compound & space group & system & theory & remark & result & lab value \\
\hline
BaSrCuGa & R3m, No. 160 & - & r²SCAN+rVV10 & - & quadrupole coupling size (Sr) 8.79 MHz; highest NQR line (Sr) 1.46 MHz; field gradient Vzz (Cu) 5.86 ×10²¹ V/m²; field gradient's asymmetry (Cu) 0.00; quadrupole coupling size (Cu) 31.2 MHz; highest NQR line (Cu) 15.6 MHz & - \\
Zr$_{5}$CuZn$_{4}$ & P4/mmm, No. 123 & - & r²SCAN & - & states at the Fermi level per eV per atom of its element (Zr 4d) 1.00; states at the Fermi level per eV per atom of its element (Cu 3d) 0.32; states at the Fermi level per eV per atom of its element (Zn 3d) 0.008 & - \\
Ni$_{4}$GeSb & Cmcm, No. 63 & - & r²SCAN & - & field gradient Vzz (Ge) -10.1 ×10²¹ V/m²; field gradient's asymmetry (Ge) 0.49; quadrupole coupling size (Ge) 47.7 MHz; highest NQR line (Ge) 7.79 MHz; field gradient Vzz (Sb) 5.20 ×10²¹ V/m²; field gradient's asymmetry (Sb) 0.06 & - \\
BaAu$_{2}$SiS$_{3}$Se & P1, No. 1 & - & PBEsol & - & transverse speed of sound in a polycrystal 1.337 km/s; elastic Debye temperature 154.7 K & - \\
Ni$_{8}$ZnSi$_{2}$ & C2/m, No. 12 & - & r²SCAN & - & resistivity times mean free path along worst axis 11.3 ×10⁻¹⁶ Ω m² & - \\
NaCoPO$_{4}$ & P2$_{1}$/c, No. 14 & - & r²SCAN+U & - & rms displacement along one axis at 0 K (Na) 0.067 Å; rms displacement along one axis at 0 K (Co) 0.045 Å; rms displacement along one axis at 0 K (P) 0.044 Å; rms displacement along one axis at 0 K (O) 0.065 Å & - \\
amorphous Si95Mg5 oxide & - & - & r²SCAN with HSE06's shift & a learned potential made the glass & calculated Tauc gap 7.607 eV; refractive index at 633 nm 1.469 & - \\
CaYSeS & R3m & +3.6% shear strain between [0001] and [1-100] & r²SCAN & without LO-TO splitting & top optical phonon 295 cm-1 & - \\
Sc$_{2}$OsRh & Fm$\bar{3}$m, No. 225 & - & r²SCAN & - & colour CIELAB (L*) 70; colour CIELAB (a*) 14; colour CIELAB (b*) 2; colour CIELAB (C*) 14 & - \\
CeAc$_{2}$NiO$_{6}$ & C2/m, No. 12 & - & r²SCAN+U & - & distance to the next valence band of its spin 0.23 eV & - \\
BiInTe$_{2}$ & R3m, No. 160 & V$_{In}$ center, growth conditions most conducive to defect formation & r²SCAN+rVV10 with HSE06 band edges & The perfect crystal gains by a distortion that a defect or a carrier set off in another calculation, so it is probably unstable at 0 K, and these numbers are for the undistorted form; Its formation energy is below zero at every Fermi level, so either the crystal takes up this defect in bulk, or a competing phase that would limit it isn't listed & formation energy with Fermi level at valence band top (charge 0) -0.56 eV; formation energy with Fermi level at valence band top (charge -1) -0.56 eV & - \\
γ-CuI & - & - & r²SCAN & - & energy of formation -0.2 eV/atom & formation enthalpy -67.8 kJ/mol, or -0.351 eV/atom (298.15 K) \\